LDA+U gives O8 Ta1 V1 Zn3 in Cmc21 (remark: doubtful: it includes the strain energy of another functional's geometry) a mixing enthalpy with respect to Cmce Zn3V2O8 and Cmce Zn3Ta2O8 of 1.060 meV atom⁻¹.